DFT results

[r2SCAN] cubic Hf₂Ta₆N₇ (Fm3̄m): cell volume = 690.0 Å³, number of atoms in the cell = 60
[rev-vdW-DF2] hexagonal B₂NAs (P6̄m2): cell volume (Z = 1) = 53.86 Å³